First-principles data

1. LiSrN [P4/nmm], gap: HSE06, wavelength: 589, thickness: 500: r²SCAN+rVV10 with independent particles and HSE06's gap, at long wavelengths long-wavelength refractive index (IPA) 2.41, IPA birefringence Δn(0) in the static limit 0.063
2. Ge₂SCl₂ [Cmcm], gap: own, wavelength: 589, thickness: 500: r²SCAN with independent particles and r²SCAN's gap, at long wavelengths long-wavelength refractive index (IPA) 2.57, IPA birefringence Δn(0) in the static limit 1.197
3. ordered In₀.₇₅Al₀.₂₅As₀.₅P₀.₅ [Pmc2₁], gap: HSE06, wavelength: 589, thickness: 500: r²SCAN+rVV10 with independent particles and HSE06's gap, at long wavelengths long-wavelength refractive index (IPA) 3.03, IPA birefringence Δn(0) in the static limit 0.015
4. NbSeCl [R3m], gap: own, wavelength: 589, thickness: 500: r²SCAN with independent particles and r²SCAN's gap, at long wavelengths long-wavelength refractive index (IPA) 3.31, IPA birefringence Δn(0) in the static limit 0.982